Computed values

Ba4In2Te2Se5 (P4/mbm) by r2SCAN+rVV10 -> vibrational entropy at 50 K 110 J/(mol K), vibrational entropy at 100 K 265 J/(mol K), vibrational entropy at 200 K 465 J/(mol K), vibrational entropy at 298 K 589 J/(mol K), vibrational entropy at 600 K 812 J/(mol K), vibrational entropy at 1000 K 978 J/(mol K)